Simulation summary

With r2SCAN meta-GGA, we obtain for YbRhIn4 (No. 51) an energy above hull of 26 meV/atom, a cohesive energy of 3.37 eV/atom, a states at Fermi level of 0.40 per eV per atom, an unenhanced Sommerfeld coefficient of 5.70 mJ/(mol K²), a density of 8.99 g/cm³ and a formation energy with spin-orbit coupling of -0.525 eV/atom.
Calculations on Hg2PuF4 (No. 12) with r2SCAN meta-GGA yield an energy above hull of 125 meV/atom, a cohesive energy of 3.76 eV/atom, a states at Fermi level of 0.50 per eV per atom, an unenhanced Sommerfeld coefficient of 8.19 mJ/(mol K²), a density of 6.63 g/cm³ and a formation energy with spin-orbit coupling of -2.651 eV/atom.
With PBEsol+DMFT, we obtain for IrRu4Ag (No. 156) an electronic heat capacity coefficient γ of 13.692 mJ/(mol K²).
With PBEsol+DMFT, we obtain for a (110) film of HfIrSn (about 9 Å thick, with Ru for the outermost Ir) an electronic heat capacity coefficient γ of 7.203 mJ/(mol K²).
Calculations on Th6Si2PTe3 (No. 12) with r2SCAN+rVV10 yield an energy above hull of 1 meV/atom, a cohesive energy of 6.16 eV/atom, a states at Fermi level of 0.56 per eV per atom, an unenhanced Sommerfeld coefficient of 15.7 mJ/(mol K²), a density of 8.85 g/cm³ and a formation energy with spin-orbit coupling of -1.259 eV/atom.
With r2SCAN meta-GGA, we obtain for Ba2Ag3ZnAl4 (No. 115) an energy above hull of 86 meV/atom, a cohesive energy of 3.07 eV/atom, a states at Fermi level of 0.63 per eV per atom, an unenhanced Sommerfeld coefficient of 14.8 mJ/(mol K²) and a density of 5.46 g/cm³.
Calculations on Re6P13 (No. 148) with r2SCAN meta-GGA yield an energy above hull of 3 meV/atom, a cohesive energy of 5.14 eV/atom, a states at Fermi level of 0.38 per eV per atom, an unenhanced Sommerfeld coefficient of 17.1 mJ/(mol K²), a density of 8.49 g/cm³ and a formation energy with spin-orbit coupling of -0.413 eV/atom.
Calculations on In3AlAs4 (No. 215) with r2SCAN+rVV10 yield a volume at 300 K of 26.77 Å³/atom, a density at 300 K of 5.20 g/cm³, a static bulk modulus of 64 GPa, a bulk modulus at 0 K of 63 GPa, a bulk modulus at 300 K of 63 GPa and a heat capacity at constant pressure at 300 K of 187.2 J/(mol K).
With r2SCAN meta-GGA, we obtain for Zr3In (No. 223) an energy above hull of 15 meV/atom, a cohesive energy of 5.15 eV/atom, a states at Fermi level of 1.06 per eV per atom, an unenhanced Sommerfeld coefficient of 10.04 mJ/(mol K²) and a density of 7.18 g/cm³.
Calculations on Rb2YBiSe4 (No. 10) with r2SCAN+rVV10 yield a vibrational entropy (50 K) of 57.6 J/(mol K), a vibrational entropy (100 K) of 149.6 J/(mol K), a vibrational entropy (200 K) of 272.0 J/(mol K), a vibrational entropy (298 K) of 348.8 J/(mol K), a vibrational entropy (600 K) of 486.4 J/(mol K) and a vibrational entropy (1000 K) of 588.0 J/(mol K).
Calculations on La2In3SnTe6 (No. 12) with r2SCAN+rVV10 yield an energy above hull of 118 meV/atom, a cohesive energy of 3.79 eV/atom, a states at Fermi level of 0.38 per eV per atom, an unenhanced Sommerfeld coefficient of 10.7 mJ/(mol K²), a density of 6.08 g/cm³ and a formation energy with spin-orbit coupling of -0.880 eV/atom.
Calculations on Cs2KPa3S8 (Cm) with r2SCAN+rVV10 yield an energy above hull of 115 meV/atom, a cohesive energy of 5.14 eV/atom, a states at Fermi level of 0.32 per eV per atom, an unenhanced Sommerfeld coefficient of 10.5 mJ/(mol K²), a density of 4.36 g/cm³ and a formation energy with spin-orbit coupling of -1.746 eV/atom.